Mg3B3C3Bi (R3) was studied in r2SCAN meta-GGA, where its total spin moment per formula unit equals 0.00 μB.
Within r2SCAN meta-GGA, SnPt7 (Fm-3m) is found to have a total magnetic moment of 0.00 μB/formula unit.
Within r2SCAN meta-GGA, P2O5 (diphosphorus pentoxide) (C2/c) is found to have a net magnetic moment of 0.00 μB per formula unit.
Within r2SCAN+rVV10, PdRb2I5 (C2/m) is found to have a magnetic moment of 0.00 μB per formula unit.
BiSn2Pt3 (Cmcm) was studied in r2SCAN meta-GGA, where its magnetic moment per formula unit equals 0.00 μB.
Al2Ti3O (P4132) was studied in r2SCAN meta-GGA, where its net moment per formula unit equals 0.00 μB.
TiUO5 (Pbcm) was studied in r2SCAN+rVV10, where its total magnetization per formula unit equals 0.00 μ_B.
SnNiMn (F-43m) was studied in r2SCAN meta-GGA, where its net magnetic moment equals 3.73 μB per formula unit.
Within r2SCAN+U, monoclinic MnLi2O3 (remark: the magnetic order is undecided) is found to have a net moment of 0.00 μB/formula unit.
Within PBEsol+SOC, AlCr2TaC2 (P63/mmc) (remark: other calculations of this phase find no net moment) is found to have a net magnetic moment of 2.78 μB per formula unit.
Within r2SCAN meta-GGA, MgCu4Sn (F-43m) is found to have a net magnetic moment of 0.00 μB/formula unit.
NbVSe4 (Cmmm) was studied in GGA-PBE (remark: another spin order may be lower), where its total magnetic moment equals 1.48 μB per formula unit.
Within r2SCAN+rVV10, SnCs2H2F4 (I4/mmm) is found to have a net moment per formula unit of 0.00 μB.
ZnGaSnSb3 (Imm2) was studied in r2SCAN+rVV10, where its net moment equals 0.00 μB/formula unit.
Ge2SiO6 (P42/mnm) was studied in HSEsol, where its net magnetic moment equals 0.00 μB per formula unit.
Within GGA-PBE, Ti2LaSi2 (I4/mmm) is found to have a magnetic moment per formula unit of 0.85 μB.
Within GGA-PBE, ferberite (FeWO4) (P2/c) is found to have a net magnetic moment of 0.00 μB/formula unit.
Ga2Mn5Si (I4/mmm) was studied in r2SCAN meta-GGA (remark: the magnetic order is undecided), where its magnetic moment equals 6.71 μB/formula unit.
SnFe2F6 (C2/m) was studied in r2SCAN meta-GGA (remark: another spin order may be lower), where its total spin moment equals 8.00 μB/formula unit.
V2TiHfO8 (Pm) was studied in LAK (remark: another spin order may be lower), where its total magnetic moment equals 2.00 μB/formula unit.
AlIn2AsSe2S (Cm) was studied in r2SCAN+rVV10, where its magnetic moment equals 0.00 μB/formula unit.
Pd2Mn (Pnma) was studied in DFT-LDA, where its total magnetic moment equals 0.00 μB per formula unit.
Within HSE06 hybrid DFT, Ba2CoIr3Cu2 (Pm) (remark: another spin order may be lower) is found to have a magnetic moment of 2.72 μB per formula unit.
Within r2SCAN meta-GGA, Ta19Pt3Zn8 (Cm) is found to have a net magnetic moment of 0.00 μB/formula unit.
Rb4Ac3NpTe8 (R-3m) was studied in r2SCAN+rVV10, where its total spin moment equals 4.0 μB per formula unit.
Mn3WB4 (P21/m) was studied in r2SCAN meta-GGA, where its total magnetic moment per formula unit equals 7.43 μB.
PBr3 (phosphorus tribromide) (R-3) was studied in r2SCAN+D4, where its net moment equals 0.00 μB/formula unit.
MnRb4Se3 (Cc) was studied in r2SCAN meta-GGA, where its magnetic moment equals 0.00 μB/formula unit.
Within r2SCAN meta-GGA, NiTl2F6 (F-43m) is found to have a net magnetic moment of 0.00 μB per formula unit.
Within GGA-PBE, Mn6W6C (Fd-3m) is found to have a net moment per formula unit of 0.00 μB.
Mn2CoNi (Cmmm) was studied in GGA-PBEsol (remark: another spin order may be lower), where its magnetic moment equals 2.5 μB/formula unit.
H2O4Cl2S (Cm) was studied in r2SCAN+rVV10, where its total spin moment per formula unit equals 0.00 μB.